fluorite-type nickel disilicide was studied in PBEsol, where its cell volume (Z = 4) equals 156.7 Å³ and its volume per atom equals 13.06 Å³.

Within PET-OMat-S (machine-learned potential), ordered In$_{0.5}$Al$_{0.5}$Sb in P3m1, no. 156 is found to have a conventional cell volume of 133.1 Å³ and a number of atoms in the cell of 4.

Within MACE-MPA-0 (machine-learned potential), MnNi$_{4}$Pd$_{3}$ in Immm, no. 71 is found to have a cell volume V of 209.4 Å³ and a number of formula units Z of 2.

scandium thiophosphate in Cmc2$_{1}$, no. 36 was studied in r²SCAN, where its cell volume V equals 1182 Å³, its number of atoms in the cell equals 48 and its volume per atom equals 24.62 Å³.